First-principles data

We ran DD-PBE0 on HfTi3Si2C6 (#156) (+1.5% biaxial strain parallel to (0001), zero out-of-plane strain) and found that its calculated minimum direct energy gap is 1.340 eV.

When Ga4P2AsSb (#115) is calculated with HLE17, the calculated minimum direct energy gap is 0.674 eV.